| formula | space group | case | functional | remark | result |
|---|---|---|---|---|---|
| Zr2TiN3 | Immm | - | DFT (PBEsol) | without LO-TO splitting | highest optical phonon frequency at Γ 572 cm⁻¹ |
| Al8FeMg3O36Si10 | C2, No. 5 | - | r2SCAN+U | - | energy offset ΔE to the next same-spin valence band 1.78 eV; energy separation between the spin-up and spin-down valence-band maxima 1.37 eV |
| spinel cadmium iron oxide(311) | Fd-3m, No. 227 | half a layer of O termination above O, from the bulk band edges | r2SCAN+U | - | E_vac − E_VBM 5.86 eV |
| Dy2CdGe2 | P4/mbm | - | DFT (r2SCAN) | - | C_abs/V of a small sphere in water (400–700 nm) 11 μm²/μm³; C_abs/V of a small sphere in water (700–1350 nm) 4.9 μm²/μm³ |
| Fm-3m Cu(111) on P63mc CdSe(0001)A, fit 2 | - | - | r2SCAN+rVV10 | - | shortest film–substrate distance 2.68 Å; interfacial dipole energy 0.610 eV |
| Pt(111) on VSi2(11−21) (C40 structure) | - | - | r2SCAN+rVV10 | this method failed its lab check | separation work 4.46 J/m^2; adhesion energy Wad (capped at twice the metal's surface energy) 4.20 J/m^2; contact angle (CA) 0 ° |
| GaNbSi(111) | Fdd2, No. 43 | - | DFT (r2SCAN) | - | E_surf 1.77 J/m^2 |
| Ti5GaSi2 | I4/mcm | neutral Ga-on-Ti antisite (11-fold site), 32-atom cell, from the pure elements | DFT (r2SCAN) | - | formation enthalpy 1.22 eV |